r2SCAN+rVV10 predicts that the Zn_Sn defect in TiCoSn intermetallic [Pnma] (1 out of 8) (remark: doubtful: the average over energy may be far from the value at the Fermi level itself, and can even change the other way) has an electronic density of states near the Fermi level (within about 0.4 eV) of 0.543 states/eV per atom. r2SCAN predicts that Hf2Nb2In intermetallic [I4/mmm] has an electronic density of states near the Fermi level (within about 0.4 eV) of 0.838 states/eV per atom.